Calculated properties

CHGNet 0.3.0 (machine-learned potential) predicts that NbTa₂VO₈ in Cmmm has a volume of the conventional unit cell of 290.5 Å³ and a number of atoms in the cell of 24.